Within PBEsol, Rh2IrPt4Cu2 in #107 is found to have a volume of the conventional unit cell (18 atoms) of 248.4 Å³.
Within r²SCAN, BAsO3 in P213 is found to have a volume of the conventional unit cell of 448.6 Å³, a number of formula units Z of 4 and a volume per atom of 22.43 Å³.
InGaP2 in P3m1 was studied in PBE, where its volume of the conventional unit cell (12 atoms) equals 283.4 Å³ and its volume per atom equals 23.62 Å³.
TaAl2 in #225 was studied in PBEsol, where its volume of the conventional unit cell equals 242.0 Å³ and its number of formula units Z equals 4.
PbHfSe3 in P-1 was studied in optPBE-vdW, where its volume of the conventional unit cell equals 288.7 Å³, its number of atoms in the cell equals 10 and its volume per atom equals 28.87 Å³.
Within SevenNet-l3i5 (machine-learned potential), rock-salt ZnTe in Fm-3m is found to have a volume of the conventional unit cell of 192.2 Å³ and a number of atoms in the cell of 8.
Within PBEsol, Na3Bi2 in #15 is found to have a volume of the conventional unit cell (Z = 4) of 597.3 Å³ and a volume per atom of 29.86 Å³.
RbIO2F2 in Pca21 was studied in SevenNet-0 (machine-learned potential), where its volume of the conventional unit cell (24 atoms) equals 482.9 Å³ and its volume per atom equals 20.12 Å³.
BaSc2Te4 in Pnma was studied in r²SCAN, where its volume of the conventional unit cell equals 907.5 Å³ and its number of atoms in the cell equals 28.
MgGa2GeN4 in #121 was studied in r²SCAN, where its volume of the conventional unit cell (16 atoms) equals 185.1 Å³.
Within r2SCAN+rVV10, Ce2HfO6 in P-3m1 is found to have a volume of the conventional unit cell (9 atoms) of 111.3 Å³.
Within MS-B86bl, Ta7Cr in R-3m is found to have a volume of the conventional unit cell (hexagonal axes, 24 atoms) of 407.7 Å³.
Within PBE, BeB2H2 in #164 is found to have a volume of the conventional unit cell (Z = 1) of 28.45 Å³ and a volume per atom of 5.690 Å³.
TlBiTe2 in R-3m was studied in r2SCAN+rVV10, where its volume of the conventional unit cell (hexagonal axes) equals 416.3 Å³ and its number of atoms in the cell equals 12.
NbAs2 in C2/m was studied in PBE, where its volume of the conventional unit cell equals 221.6 Å³ and its number of formula units Z equals 4.
ordered Mg0.5Zn0.5S in #26 was studied in HSE06, where its volume of the conventional unit cell equals 170.1 Å³ and its number of atoms in the cell equals 8.
Within r²SCAN, Rh2FeGe in I4/mmm is found to have a volume of the conventional unit cell of 107.8 Å³ and a number of formula units Z of 2.
Tl2CS in R-3m was studied in PET-MAD-S 1.6 (machine-learned potential), where its volume of the conventional unit cell (hexagonal axes) equals 231.4 Å³ and its number of atoms in the cell equals 12.
Within r²SCAN, Ti2TaC in #12 is found to have a volume of the conventional unit cell of 2315 Å³ and a number of formula units Z of 40.
Within HSE06, MnZnF4 in #1 (remark: not the ground state) is found to have a volume of the conventional unit cell of 295.5 Å³, a number of atoms in the cell of 24 and a volume per atom of 12.31 Å³.
BaMnRuP2 in #119 was studied in PBEsol, where its volume of the conventional unit cell equals 187.4 Å³, its number of formula units Z equals 2 and its volume per atom equals 18.74 Å³.
ZnInGeAs3 in #8 was studied in r²SCAN, where its volume of the conventional unit cell (12 atoms) equals 294.2 Å³.
Hf4NbVC6 in C2/m was studied in HSE06, where its volume of the conventional unit cell equals 277.9 Å³ and its number of atoms in the cell equals 24.
Sr2TiSnO6 in Fm-3m was studied in r2SCAN+rVV10, where its volume of the conventional unit cell (Z = 4) equals 501.9 Å³ and its volume per atom equals 12.55 Å³.